Simulation summary

trigonal BiGaTeO6 (P-31c, #163) | hybrid DFT (HSE06) | unit cell volume (Z = 2): 230.6 Å³
calcite-type AlBO3 (R-3c) | DFT-PBEsol | unit cell volume (hexagonal axes): 238.3 Å³ | number of atoms in the cell: 30
Pb2SeTe (Imma) | DFT (r2SCAN) | cell volume (32 atoms): 1031 Å³ | volume per atom: 32.22 Å³
rhombohedral WSTe (R3m, #160) | rVV10 | cell volume (hexagonal axes): 200.0 Å³ | number of formula units Z: 3
rhombohedral Rh3InGaS2 (R-3m, #166) | rev-vdW-DF2 | volume of the conventional unit cell (hexagonal axes, 21 atoms): 362.5 Å³ | volume per atom: 17.26 Å³
2H-tungsten disulfide (P63/mmc, #194) | r2SCAN+rVV10 | unit cell volume (Z = 2): 108.8 Å³ | volume per atom: 18.14 Å³
hexagonal iron selenide (P63/mmc, #194) | r2SCAN+rVV10 | unit cell volume (Z = 2): 70.20 Å³
ThSi2-type barium digermanide | DFT (r2SCAN) | unit cell volume: 338.0 Å³ | number of formula units Z: 4 | volume per atom: 28.17 Å³
hexagonal close-packed nickel | SevenNet-0 (machine-learned potential) | volume of the conventional unit cell: 21.59 Å³ | number of atoms in the cell: 2
BaSrTiSnO6 (P4mm) | SevenNet-l3i5+D3(BJ) (machine-learned potential) | volume of the unit cell (10 atoms): 132.2 Å³
monoclinic Cd2Hg3STe4 (Cm, #8) | DFT (r2SCAN) | cell volume: 665.7 Å³ | number of formula units Z: 2
monoclinic CsBi3O5 (P21/c, #14) | DFT (r2SCAN) | unit-cell volume (Z = 4): 743.0 Å³
tetragonal RuPtCuAl6 (P4mm, #99) | MACE-MPA-0 (machine-learned potential) | cell volume V (9 atoms): 153.1 Å³ | volume per atom: 17.01 Å³
monoclinic MgPbSn2S3Se (Pm, #6) | DFT-PBEsol | volume of the conventional unit cell (8 atoms): 190.4 Å³
hexagonal ScZn2Se3F (P-6m2, #187) | PET-MAD-S 1.6 (machine-learned potential) | volume of the conventional unit cell (7 atoms): 123.4 Å³ | volume per atom: 17.62 Å³
rhombohedral Si3C2 (R3m, #160) | rev-vdW-DF2 | unit cell volume (hexagonal axes): 358.2 Å³ | number of formula units Z: 6
cubic lead selenide (PbSe) (F-43m, #216) | GFN1-xTB (tight binding) | volume of the conventional unit cell (Z = 4): 293.6 Å³
Ir2Au2Ga3Al3 (Pm) | PET-MAD-S 1.6 (machine-learned potential) | volume of the unit cell: 165.2 Å³ | number of formula units Z: 1
trigonal Ho2SnI2 (P-3m1, #164) | r2SCAN+rVV10 | conventional cell volume: 173.2 Å³ | number of atoms in the cell: 5
cubic Cs2CaTiF6 (Fm-3m, #225) | DFT (r2SCAN) | unit cell volume: 690.8 Å³ | number of atoms in the cell: 40
LiOsSi2O6 (Fm-3m) | DFT-PBE | unit-cell volume: 447.8 Å³ | number of formula units Z: 4
rhombohedral InAg3O2 (R-3m, #166) | SevenNet-0 (machine-learned potential) (remark: doubtful: it relaxed to a cell whose proportions differ from the given one's by over 8%) | unit cell volume (hexagonal axes, Z = 3): 332.6 Å³
α-vanadium pentoxide (Pmmn, #59) | DFT (r2SCAN) | unit cell volume: 178.4 Å³ | number of formula units Z: 2
Cs3Ag2Cl3IBr (I-4m2) | PET-OMat-S (machine-learned potential) | volume of the conventional unit cell: 809.4 Å³ | number of formula units Z: 2